| Formula | Space group | Theory | Result |
|---|---|---|---|
| CaAuAl | Pnma, #62 | DFT-r2SCAN | share of sunlight that a flat surface absorbs 37 %; plasmonic quality −ε1/ε2 at 300 nm 0.30; reflectance at 300 nm 38 %; transmittance of daylight through a film 10 nm thick 31 %; contrast of the reflectance between polarisations at 300 nm 10 points |
| BN (boron nitride) | P63/mmc, #194 | DFT-PBE | energy relative to the zinc blende structure 1767 meV/atom |